Within r2SCAN+rVV10, PtCoO2(01-12) (R-3m) grown on Cu2O(110) (Pn-3m) is found to have a minimum distance across the interface d_min of 1.85 Å and an interface dipole potential of 0.63 eV. Ima2 Ca2Al2O5(010) on P3221 SiO2(10-10) was studied in r2SCAN+rVV10, where its minimum distance across the interface d_min equals 1.60 Å. NiSi(001) (Pnma) grown on RbAlF4(001) (P4/mbm) was studied in r2SCAN+rVV10, where its minimum distance across the interface d_min equals 3.34 Å and its interface dipole potential equals 0.77 eV. Within r2SCAN+rVV10, Pd3Sn(110) (Pm-3m) grown on P(010) (Cmce) is found to have a minimum distance across the interface d_min of 2.33 Å and an interface dipole potential of -0.246 eV. LuMg(111) (Pm-3m) grown on Ba5Nb4O15(0001) (P-3m1) was studied in r2SCAN+rVV10, where its minimum distance across the interface d_min equals 2.07 Å and its interface dipole potential equals 0.39 eV. Within r2SCAN+rVV10, P-31c Ti3O(0001) on P-3m1 Mg3Sb2(10-11), fit 2 is found to have a minimum distance across the interface d_min of 2.76 Å and an interface dipole potential of 1.69 eV. Ni3Se2(01-12) (R32) grown on SrBiO3(010) (P21/c) was studied in r2SCAN+rVV10, where its minimum distance across the interface d_min equals 1.82 Å and its interface dipole potential equals 0.190 eV. LaRh(010) (Cmcm) grown on Ba5Sb4(100) (Cmce) was studied in r2SCAN+rVV10, where its minimum distance across the interface d_min equals 2.76 Å and its interface dipole potential equals -1.37 eV. P63mc MoN(10-10) on F-43m VFeSb(100) was studied in r2SCAN+rVV10, where its minimum distance across the interface d_min equals 1.99 Å and its interface dipole potential equals 0.37 eV. Hf5Si3(10-11) (P63/mcm) grown on AgGaTe2(101) (I-42d) was studied in r2SCAN+rVV10, where its minimum distance across the interface d_min equals 2.42 Å and its interface dipole potential equals -0.701 eV. ScNi2(100) (Fd-3m) grown on TeO2(100) (P41212) was studied in r2SCAN+rVV10, where its minimum distance across the interface d_min equals 1.85 Å and its interface dipole potential equals -1.24 eV. Within r2SCAN+rVV10, LaPd3(111) (Pm-3m) grown on SrCaGe(100) (Pnma) is found to have a minimum distance across the interface d_min of 2.50 Å and an interface dipole potential of 1.51 eV. Within r2SCAN+rVV10, SiO2(100) (P41212) grown on ZrO2(110) (Fm-3m) is found to have a minimum distance across the interface d_min of 1.62 Å. DyH2(111) (Fm-3m) grown on TbAsO4(100) (I41/amd) was studied in r2SCAN+rVV10, where its minimum distance across the interface d_min equals 2.32 Å and its interface dipole potential equals -0.35 eV. LaZn5(11-21) (P6/mmm) grown on AlN(10-10) (P63mc) was studied in r2SCAN+rVV10, where its minimum distance across the interface d_min equals 1.99 Å and its interface dipole potential equals -0.268 eV. Within r2SCAN+rVV10, RhSi(110) (P213) grown on ZnCl2(010) (Pna21) is found to have a minimum distance across the interface d_min of 2.11 Å and an interface dipole potential of -1.17 eV.